DFT results

monoclinic HgSn₃SbP in P2₁/m, Sn-119 Moessbauer spectrometry by r2SCAN+rVV10 → site-averaged isomer shift δIS (CaSnO₃ or SnO₂ reference) 2.76 mm/s